{"compound": "PbSnI4", "space_group": "R-3m", "method": "optB88-vdW", "volume of the unit cell (hexagonal axes, 18 atoms) [Å³]": 788.0, "volume per atom [Å³]": 43.78}
{"compound": "SnGeO₂", "space_group": "Cmc2₁", "method": "DFT-LDA", "volume of the unit cell [Å³]": 245.1, "number of formula units Z": 4, "volume per atom [Å³]": 15.32}
{"compound": "Cu₃Rh", "space_group": "Cmme", "method": "PET-OMat-S (machine-learned potential)", "volume of the unit cell (16 atoms) [Å³]": 203.2}
{"compound": "SiGe", "space_group": "P3m1", "method": "GGA-PBE", "volume of the unit cell [Å³]": 175.7, "number of formula units Z": 4}
{"compound": "BaV₂O₈Se", "space_group": "Pnma", "method": "r²SCAN+rVV10", "volume of the unit cell [Å³]": 660.5, "number of formula units Z": 4}
{"compound": "BiCdCs₃Te", "space_group": "Pmc2₁", "method": "r2SCAN meta-GGA", "volume of the unit cell (Z = 2) [Å³]": 570.6, "volume per atom [Å³]": 47.55}
{"compound": "eta-InCu₂", "method": "r2SCAN meta-GGA", "volume of the unit cell (Z = 2) [Å³]": 89.22}
{"compound": "Al4TeSeS2", "space_group": "P3m1", "method": "PET-MAD-S 1.6+D3(BJ) (machine-learned potential)", "volume of the unit cell [Å³]": 196.5, "number of atoms in the cell": 8}
{"compound": "AgAlO2", "space_group": "P63/mmc", "method": "r2SCAN meta-GGA", "volume of the unit cell [Å³]": 87.91, "number of atoms in the cell": 8}
{"compound": "WZrS3Se", "space_group": "P3m1", "method": "r²SCAN+D3(BJ)", "volume of the unit cell [Å³]": 124.1, "number of formula units Z": 1}
{"compound": "Hg₂PdBa", "space_group": "Cmcm", "method": "r2SCAN meta-GGA", "volume of the unit cell (16 atoms) [Å³]": 415.8}
{"compound": "ZnMgS₂", "space_group": "R3̄m", "method": "HSEsol", "volume of the unit cell (hexagonal axes) [Å³]": 198.6, "number of formula units Z": 3, "volume per atom [Å³]": 16.55}
{"compound": "Au₂CuV", "space_group": "I4̄m2", "method": "r2SCAN meta-GGA", "remark": "not the ground state", "volume of the unit cell (Z = 2) [Å³]": 123.6, "volume per atom [Å³]": 15.45}
{"compound": "Pr3SbO7", "space_group": "Cmcm", "method": "HSE06 hybrid DFT", "volume of the unit cell (Z = 4) [Å³]": 645.0, "volume per atom [Å³]": 14.66}
{"compound": "AuCu3-type Tl₃La", "method": "WC", "volume of the unit cell [Å³]": 110.0, "number of atoms in the cell": 4}
{"compound": "TiN", "space_group": "P63/mmc", "method": "GGA-PBE", "volume of the unit cell [Å³]": 38.43, "number of atoms in the cell": 4}